Computed values

At the r2SCAN level, tetragonal LiCuF4 [I4/mcm, tetragonal] shows a magnetic moment of 0.00 μB/formula unit.
At the r2SCAN+rVV10 level, K12BiInSn4O18 [Cm] shows a magnetic moment of 0.00 μB per formula unit.
At the r2SCAN+rVV10 level, phenakite-type Li2BeF4 shows a total magnetic moment per formula unit of 0.00 μB.
According to r2SCAN, tetragonal NbV4Cr5 [P4/mmm, tetragonal] has a total magnetic moment of 0.00 μB per formula unit.
According to r2SCAN+rVV10, orthorhombic Cu3AsSe4 [Pmn2_1, orthorhombic] has a net magnetic moment of 0.00 μB per formula unit.
At the r2SCAN level, orthorhombic Cu4TeS3 [Pmn2_1, orthorhombic] shows a total spin moment of 0.00 μB per formula unit.
According to r2SCAN, hexagonal SrErAl3SiO3N4 [P6_3mc, hexagonal] (remark: 4f moments left out) has a magnetic moment of 0.00 μB/formula unit.
According to r2SCAN, hexagonal Zr3Os3Si2B [P-62m, hexagonal] has a magnetic moment per formula unit of 0.00 μB.
According to r2SCAN+rVV10, tetragonal Cs2KAs [P4/nmm, tetragonal] has a magnetic moment of 0.00 μB/formula unit.
According to r2SCAN, half-Heusler YPtSb has a total spin moment of 0.00 μB per formula unit.
At the r2SCAN level, orthorhombic Cs2TiO3 [Cmce, orthorhombic] shows a magnetic moment of 0.00 μB/formula unit.
At the r2SCAN+rVV10 level, trigonal Pb2TiO6 [P321, trigonal] shows a total spin moment of 0.00 μB/formula unit.
According to r2SCAN+rVV10, gamma′-GaSe has a total spin moment of 0.00 μB per formula unit.
At the r2SCAN+rVV10 level, monoclinic CuMoO4 [C2/c, monoclinic] shows a magnetic moment of 1.00 μB/formula unit.
At the r2SCAN+rVV10 level, LiTl2Cl3 [Cmcm] shows a total magnetic moment of 0.00 μB/formula unit.
At the HSE06 level, MnRu2Al [I4/mmm] shows a net magnetic moment of 0.00 μB per formula unit.
At the PBEsol level, tetragonal SrPd2Al2 [I4/mmm, tetragonal] shows a net moment per formula unit of 0.00 μB.
According to PBEsol, tetragonal Fe2Pt3Co3 [P4mm, tetragonal] (remark: another spin order may be lower) has a total spin moment of 11.43 μB per formula unit.
At the r2SCAN level, orthorhombic Zr3RhN [Cmcm, orthorhombic] shows a magnetic moment per formula unit of 0.00 μB.
At the r2SCAN level, Ir3ZnAl2 [P4/mmm] shows a total magnetic moment of 0.00 μB per formula unit.
At the r2SCAN+rVV10 level, Ag8Hg3PdGe4Te8S8 [C2] shows a net moment per formula unit of 0.00 μB.
According to r2SCAN+rVV10, RbBi3O4Cl2 [P4/mmm] has a total magnetic moment of 0.00 μB per formula unit.
According to r2SCAN+rVV10, RhAsTe [Pbca] has a total magnetic moment of 0.00 μB per formula unit.
At the r2SCAN+rVV10 level, tetragonal ZrBiH [P4/nmm, tetragonal] shows a total spin moment of 0.00 μB per formula unit.
According to r2SCAN, tetragonal LiTcGa2 [I4/mmm, tetragonal] has a total spin moment of 0.00 μB per formula unit.
At the r2SCAN+rVV10 level, monoclinic MnHg8As7P8 [Cm, monoclinic] (remark: the magnetic order is undecided) shows a total magnetic moment of 4.74 μB per formula unit.
At the r2SCAN+rVV10 level, tetragonal Cs4U(SCN)8 [P4/n, tetragonal] shows a net moment of 2.00 μB/formula unit.
At the r2SCAN level, rhombohedral BiSbO3 [R-3, rhombohedral] shows a total magnetic moment of 0.00 μB/formula unit.
According to HSE06, monoclinic Pt2HfO6 [C2/m, monoclinic] has a net magnetic moment of 0.00 μB/formula unit.
According to r2SCAN, hexagonal YZnAsO [P6_3mc, hexagonal] has a total magnetic moment of 0.00 μB/formula unit.
According to r2SCAN, orthorhombic MgGaF5 [C222_1, orthorhombic] has a magnetic moment per formula unit of 0.00 μB.
At the r2SCAN+rVV10 level, orthorhombic Ba2EuO3 [Cmcm, orthorhombic] (remark: the magnetic order is undecided) shows a net moment of 7.00 μB/formula unit.